Simulation summary

[PBEsol+DMFT] TaTi3C2N2 [R-3m]: electronic heat capacity coefficient = 7.424 mJ/(mol K²)
[PBEsol+DMFT] hafnium titanium oxide (Hf2TiO) [Cc], on the lattice of Hf2ZrO: electronic heat capacity coefficient = 3.676 mJ/(mol K²)
[PBEsol+DMFT] rhenium niobium sulfide (ReNbS4) [R3m]: electronic heat capacity coefficient = 12.264 mJ/(mol K²)
[PBEsol+DMFT] platinum nickel germanide (PtNiGe2) [P2_1/m], (010) face, 3.6 Å film: electronic heat capacity coefficient = 7.636 mJ/(mol K²)
[PBEsol+DMFT] intermetallic MgTaNi2 [P4/mmm]: electronic heat capacity coefficient = 5.500 mJ/(mol K²)
[PBEsol+DMFT] intermetallic TiNb3W3Al [R3], +1.5% uniaxial strain along [11-20]: electronic heat capacity coefficient = 9.336 mJ/(mol K²)
[PBEsol+DMFT] TiFe2In [P4/mmm], (110) surface, 4.2 Å film: electronic heat capacity coefficient = 53.44 mJ/(mol K²)
[PBEsol+DMFT] SbRuO3 [Pm-3m]: electronic heat capacity coefficient = 16.500 mJ/(mol K²)
[PBEsol+DMFT] intermetallic VCo2Zn [P4/mmm]: electronic heat capacity coefficient = 14.536 mJ/(mol K²)
[PBEsol+DMFT] iron gold antimonide (FeAuSb4) [P2/m], +3% biaxial strain in the (001) plane, other dimensions held: electronic heat capacity coefficient = 13.830 mJ/(mol K²)
[PBEsol+DMFT] intermetallic Ti4Nb4Ir [I4/mmm]: electronic heat capacity coefficient = 36.369 mJ/(mol K²)
[PBEsol+DMFT] magnesium nickel phosphide (Mg2Ni3P) [P6_3/mmc], (10-10) face, 8.5 Å film: electronic heat capacity coefficient = 6.936 mJ/(mol K²)
[PBEsol+DMFT] intermetallic Mn2FeNi [Cmmm]: electronic heat capacity coefficient = 42.72 mJ/(mol K²)
[PBEsol+DMFT] tantalum nickel phosphide (TaNiP) [Pnma], (100) face, 12.1 Å film: electronic heat capacity coefficient = 5.286 mJ/(mol K²)
[PBEsol+DMFT] vanadium tin selenide (VSn2Se6) [C2/m], +1% uniaxial strain along [010]: electronic heat capacity coefficient = 32.769 mJ/(mol K²)
[PBEsol+DMFT] strontium copper oxide (Sr2Cu3O5) [Cmmm]: electronic heat capacity coefficient = 10.68 mJ/(mol K²)